DFT results

r2SCAN+rVV10 run on α-CrO₂H (R3̄m) finished: E_form = -1.96 eV per atom [measured: Cr2O3(H2O) (phase not stated): formation enthalpy = -360 kcal/mol (298 K)]
r2SCAN run on Nb₂SrBaO₆ (P4/mmm) finished: E_form = -3.16 eV per atom